Simulation summary

1. HfZrO4 (hafnium zirconate) (space group Pc, no. 7), (Vac_Zr–Si_Hf) defect complex, ordered arrangement of the alloy atoms: HSE06 (remark: Si_Hf–v_Zr(-4) may not be converged; Si_Hf–v_Zr can rearrange into a lower defect; v_Zr can rearrange into a lower defect) binding energy Eb (positive = bound) for Si_Hf (q = 0) + Vac_Zr (q = -4) → (Si_Hf–Vac_Zr) (q = -4) 1.77 eV
2. InGaZnO4 (indium gallium zinc oxide) (space group P2/m, no. 10), (Si_Ga–Li_Zn) defect complex, ordered arrangement of the alloy atoms: HSE06 binding energy Eb (positive = bound) for Fermi energy at the valence band edge 0.05 eV, binding energy Eb (positive = bound) for Fermi energy at mid-gap 0.45 eV, binding energy Eb (positive = bound) for Fermi energy at the conduction band edge 0.45 eV, binding energy Eb (positive = bound) for neutral defects 2.84 eV
3. monoclinic HfO2 (space group P21/c), Al on Hf's site next to Sr on Hf's site: HSE06 binding energy Eb (positive = bound) for Al_Hf (q = -1) + Sr_Hf (q = -2) → (Al_Hf–Sr_Hf) (q = -3) 0.20 eV